First-principles data

BaHfS3 (P63/mmc)
functional: Meep, on r2SCAN with the gap of HSE06
wire-grid polarizer extinction ratio at 248 nm: 30.9 dB
wire grid polarizer transmission (248 nm): 46 %

Ba₅P₉ (Fdd2)
functional: r2SCAN+rVV10
ΔE_f: -1.06 eV/atom

half-Heusler NiTiSb, neutral vacancy on the Ni sublattice, Ni-rich regime
functional: DFT-r2SCAN
ΔE_f without atomic relaxation: 1.02 eV
change in total magnetization: 0.4 Bohr magnetons

K₆Si₂O₇ (P2₁/c)
functional: DFT-HSE06
theoretical E_g^dir: 5.25 eV
theoretical band gap in the presence of spin-orbit coupling: 5.25 eV

Bi2Sn2Te5 (P-3m1)
functional: r2SCAN+rVV10
bismuth electric field gradient (V_zz): 0.56 ×10²¹ V/m²
EFG asymmetry (Bi): 0.00
magnitude of the Bi quadrupole coupling constant: 5.73 MHz
position of the highest-frequency peak in the bismuth NQR spectrum: 0.955 MHz
tin electric field gradient (V_zz): 0.32 ×10²¹ V/m²
EFG asymmetry (Sn): 0.00

AgLa₂F₈ (C2/m)
functional: DFT-r2SCAN
elastic constant C44: 6.2 GPa
elastic constant C55: 13.2 GPa
elastic constant C66: 24.4 GPa
elastic constant C15: -3.9 GPa
elastic constant C25: 0.4 GPa
elastic constant C35: -17.0 GPa

AlNb₂Zr (P4/mmm)
functional: DFT-r2SCAN
spectral width of the indefinite-permittivity range: 0.00 eV
average imaginary part of the interband relative permittivity (800–2500 nm): 43

hexagonal Sr (0001) grown on TaN (11-20) [P-62m], fit 2
functional: r2SCAN+rVV10
shortest distance across the interface: 2.37 Å

GaLa₂CaN (P4/mmm)
functional: r2SCAN+rVV10
ΔE_f: -0.95 eV/atom

amorphous Ge₂₅S₃₄Se₃₃Si₈
functional: r2SCAN+rVV10
remark: a learned potential made the glass
mean Z*_Ge: 2.43 e
mean Z*_S: -1.33 e
mean Z*_Se: -1.03 e
mean Z*_Si: 2.38 e

In₆Ni₅La₇Ge₃ (P-6)
functional: DFT-r2SCAN
shortest Ni–Ge distance: 2.42 Å
shortest Ni–In distance: 2.72 Å
shortest La–Ni distance: 3.00 Å
shortest La–Ge distance: 3.14 Å

NiWSi(0 0 1) surface (Pnma), 3.5 Å thick
functional: SevenNet-l3i5 (machine-learned potential)
E_surf: 2.64 J/m2